PBE0 run on ordered Hf0.5Zr0.5O2 (Pc, #7), hydrogen-vacancy pair (H_{i}–V_{Hf}), alloy with ordered site occupancy (remark: the host may rearrange around v_Hf–H_i(0); the host may rearrange around v_Hf(-1); v_Hf can rearrange into a lower defect) finished: Eb ((V_{Hf}–H_{i})[0] formed from V_{Hf}[1-] + H_{i}[1+], isolated defects minus complex) = 1.48 eV
HSE06 run on m-HfO2, lithium-indium pair (Li_{i}–In_{Hf}) (remark: some electrons of In_Hf–Li_i(-2) may be the host's own; some electrons of Li_i(-1) may be the host's own) finished: Eb (Fermi energy at the conduction band edge, isolated defects minus complex) = 0.28 eV